Computed values

With r²SCAN, we obtain for BeGa₂O₄ (Pnma) a net moment of 0.0 μB per atom. With HSE, we obtain for MgZnO₂ (P3m1) a net moment of 0.0 μB per atom. Calculations on Ta₂RhAuCo₂Cd₂ (P-4m2) with r²SCAN yield a net moment of 0.2 μB per atom. When LaCoO3 (phase not stated) is measured, the saturation moment per atom is 0.14 μB (epitaxial film under tensile strain). With GGA-PBEsol, we obtain for lanthanum cobalt oxide (LaCoO₃) (Imma) (lattice parameters set to LaAlO₃ values) a net moment of 0.2 μB per atom. With r2SCAN+rVV10, we obtain for Ca2Sn3O8 (C2/m) a net moment of 0.0 μB per atom. Calculations on SrYScTe₄ (Pnma) with r²SCAN yield a net moment of 0.0 μB per atom. Calculations on BaMn₂P₂ (I4/mmm) with BEEF-vdW (remark: in its own antiferromagnetic order) yield a net moment of 0.0 μB per atom. Calculations on MnVO₄ (Imma) with r2SCAN+U yield a net moment of 0.0 μB per atom.